At the r²SCAN+rVV10 level, Ru7B3 (0001)/hexagonal BN (0001) (remark: this method failed a lab check: work of separation) shows an interfacial work of separation of 1.02 J/m2.